Within DFT (r2SCAN), the (10-14) surface of Y4Rh9Ge5 [R-3m] (ending in half a plane of Y over Ge and, on the other side, ending in half a plane of Y over Y and RhGe) is found to have an avg. surface energy γ_s of 1.64 J/m^2 and an average of the principal surface stresses (mean of both faces, tension positive) of 1.8 N/m.